Calculated properties

formula & symmetry & theory & result \\
\hline
PtCo2Ni2Al5 & Cm & DFT-PBEsol & unit cell volume (Z = 2) 242.5 Å³ \\
BaCa7Mn15BeP16 & Cm & DFT (r2SCAN) & unit cell volume 1578 Å³; number of atoms in the cell 80 \\
Al3Ni6Ce & P6/mmm, no. 191 & DFT-PBE & unit cell volume (10 atoms) 140.7 Å³ \\
NbW2C3 & Immm, no. 71 & DFT-PBE & unit cell volume 128.8 Å³; number of atoms in the cell 12; volume per atom 10.74 Å³ \\
Co2VGa & Fm-3m & BEEF-vdW & unit cell volume (Z = 4) 193.6 Å³ \\
In4Pd3RhBa2 & P-4m2, no. 115 & DFT (r2SCAN) & unit cell volume 244.0 Å³; number of formula units Z 1 \\
AlY4SbS9 & Aea2, no. 41 & DFT (r2SCAN) & unit cell volume (120 atoms) 2645 Å³; volume per atom 22.04 Å³ \\
Rb2SCl3I3 & R3m, no. 160 & DFT-PBEsol & unit cell volume (hexagonal axes) 902.8 Å³; number of formula units Z 3 \\
Ta2NaKO6 & Fm-3m, no. 225 & MACE-MPA-0+D3(BJ) (machine-learned potential) & unit cell volume 506.9 Å³; number of formula units Z 4 \\
TlNiTeO6 & P42nm & r2SCAN+U & unit cell volume (Z = 2) 214.6 Å³; volume per atom 11.92 Å³ \\
BaRuAl3 & Pm-3m & DFT (r2SCAN) & unit cell volume (5 atoms) 112.3 Å³ \\
MoTa3 & Cmmm, no. 65 & PET-OMAD-S (machine-learned potential) & unit cell volume 271.8 Å³; number of atoms in the cell 16 \\
BiCaSrS4 & P-1, no. 2 & r2SCAN+rVV10 & unit cell volume (Z = 2) 349.9 Å³; volume per atom 24.99 Å³ \\
Ir3Cr & Pm-3m, no. 221 & DFT-PBEsol & unit cell volume (Z = 1) 53.87 Å³; volume per atom 13.47 Å³ \\
alpha-PbO & P4/nmm & PET-OMat-S+D3(BJ) (machine-learned potential) & unit cell volume 80.35 Å³; number of formula units Z 2 \\
C16H16N2O2S & P-1, no. 2 & r2SCAN+rVV10 & unit cell volume 695.6 Å³; number of formula units Z 2 \\